Calculated properties

Calculations on LuBSe3 (R-3c, #167) with GGA-PBEsol yield a lowest q = 0 optical phonon frequency ν_opt (minus sign if imaginary) of 11.20 cm⁻¹, a direction-averaged optical dielectric constant of 7.442, a directionally averaged linear coefficient of thermal expansion (CTE) at 300 K of 3.574 ×10⁻⁶ K⁻¹, a Grüneisen parameter at 300 K of 0.397, a molar heat capacity at constant pressure and 300 K of 109.65 J/(mol K) and a S_298.15 of 183.65 J/(mol K).
Calculations on AcCdInO4 (Pnma, #62) with PET-MAD, harmonic, at constant volume, on a structure that the potential relaxed and DFT didn't yield a harmonic phonon heat capacity at 298 K calculated with a machine-learned potential of 150.5 J/(mol K).